When Zr$_{7}$Sr$_{2}$O$_{16}$ [R$\bar{3}$, #148] (temperature: 300) is calculated with Boltzmann equation in r2SCAN, the r2SCAN BTE lattice thermal conductivity at 300 K, averaged over x, y and z is 6.01 W/mK, the κ$_{lat}$ along the lowest-conductivity axis (T = 300 K, r²SCAN) is 5.70 W/mK, the max-to-min anisotropy ratio of the phonon thermal conductivity at 300 K from r²SCAN BTE calculations is 1.18, the mean relative phonon linewidth at 300 K (BTE, r2SCAN) is 2.30 % and the coherence fraction κ$_{C}$/(κ$_{P}$ + κ$_{C}$) at 300 K from r2SCAN BTE calculations is 12.00 %.
When Te$_{4}$S [C2, #5] (temperature: 300) is calculated with Boltzmann equation in r2SCAN+rVV10, the r2SCAN BTE lattice thermal conductivity at 300 K, averaged over x, y and z is 0.81 W/mK, the 300 K lattice thermal conductivity (LTC) in the lowest-κ direction from r2SCAN Boltzmann transport calculations is 0.60 W/mK, the max-to-min anisotropy ratio of the phonon thermal conductivity at 300 K from r²SCAN BTE calculations is 1.91, the mean relative phonon linewidth at 300 K (BTE, r2SCAN) is 2.97 % and the coherence fraction κ$_{C}$/(κ$_{P}$ + κ$_{C}$) at 300 K from r2SCAN BTE calculations is 14.77 %.
We ran Boltzmann equation in r2SCAN on sulvanite NbCu$_{3}$Te$_{4}$ (temperature: 300) and found that its r2SCAN BTE lattice thermal conductivity at 300 K, averaged over x, y and z is 5.05 W/mK, its 300 K lattice thermal conductivity (LTC) in the lowest-κ direction from r2SCAN Boltzmann transport calculations is 5.05 W/mK, its max-to-min anisotropy ratio of the phonon thermal conductivity at 300 K from r²SCAN BTE calculations is 1.00, its mean relative phonon linewidth at 300 K (BTE, r2SCAN) is 1.06 % and its coherence fraction κ$_{C}$/(κ$_{P}$ + κ$_{C}$) at 300 K from r2SCAN BTE calculations is 0.94 %.
We ran Boltzmann equation in r2SCAN on LuDyO$_{2}$S [P3m1, #156] (temperature: 300) and found that its r2SCAN BTE lattice thermal conductivity at 300 K, averaged over x, y and z is 14.69 W/mK, its κ$_{lat}$ along the lowest-conductivity axis (T = 300 K, r²SCAN) is 11.1 W/mK, its max-to-min anisotropy ratio of the phonon thermal conductivity at 300 K from r²SCAN BTE calculations is 1.49, its mean relative phonon linewidth at 300 K (BTE, r2SCAN) is 1.10 % and its coherence fraction κ$_{C}$/(κ$_{P}$ + κ$_{C}$) at 300 K from r2SCAN BTE calculations is 1.00 %.
When Te$_{8}$S [C2, #5] (temperature: 300) is calculated with Boltzmann equation in r2SCAN+rVV10, the r2SCAN BTE lattice thermal conductivity at 300 K, averaged over x, y and z is 1.11 W/mK, the 300 K lattice thermal conductivity (LTC) in the lowest-κ direction from r2SCAN Boltzmann transport calculations is 0.83 W/mK, the max-to-min anisotropy ratio of the phonon thermal conductivity at 300 K from r²SCAN BTE calculations is 1.80, the mean relative phonon linewidth at 300 K (BTE, r2SCAN) is 2.37 % and the coherence fraction κ$_{C}$/(κ$_{P}$ + κ$_{C}$) at 300 K from r2SCAN BTE calculations is 8.63 %.
When MgSb2O6 [P42/mnm] (temperature: 300) is calculated with Boltzmann equation in r2SCAN, the r2SCAN BTE lattice thermal conductivity at 300 K, averaged over x, y and z is 29.40 W/mK, the κ$_{lat}$ along the lowest-conductivity axis (T = 300 K, r²SCAN) is 27.6 W/mK, the max-to-min anisotropy ratio of the phonon thermal conductivity at 300 K from r²SCAN BTE calculations is 1.19, the mean relative phonon linewidth at 300 K (BTE, r2SCAN) is 0.71 % and the coherence fraction κ$_{C}$/(κ$_{P}$ + κ$_{C}$) at 300 K from r2SCAN BTE calculations is 1.03 %.
When RhBO$_{3}$ [R$\bar{3}$c, #167] (temperature: 300) is calculated with Boltzmann equation in r2SCAN, the r2SCAN BTE lattice thermal conductivity at 300 K, averaged over x, y and z is 63.16 W/mK, the κ$_{lat}$ along the lowest-conductivity axis (T = 300 K, r²SCAN) is 58.2 W/mK, the max-to-min anisotropy ratio of the phonon thermal conductivity at 300 K from r²SCAN BTE calculations is 1.13, the mean relative phonon linewidth at 300 K (BTE, r2SCAN) is 0.56 % and the coherence fraction κ$_{C}$/(κ$_{P}$ + κ$_{C}$) at 300 K from r2SCAN BTE calculations is 0.53 %.
We ran Boltzmann equation in r2SCAN on CdAlSbTe [R3m] (temperature: 300, grain: 2) and found that its r2SCAN BTE lattice thermal conductivity at 300 K, averaged over x, y and z is 8.91 W/mK, its 300 K lattice thermal conductivity (LTC) in the lowest-κ direction from r2SCAN Boltzmann transport calculations is 7.06 W/mK, its max-to-min anisotropy ratio of the phonon thermal conductivity at 300 K from r²SCAN BTE calculations is 1.39, its mean relative phonon linewidth at 300 K (BTE, r2SCAN) is 0.86 %, its coherence fraction κ$_{C}$/(κ$_{P}$ + κ$_{C}$) at 300 K from r2SCAN BTE calculations is 0.49 % and its orientationally averaged lattice thermal conductivity κ$_{lat}$ for 2 nm grains at 300 K from the Boltzmann transport equation with r2SCAN is 0.533 W/mK.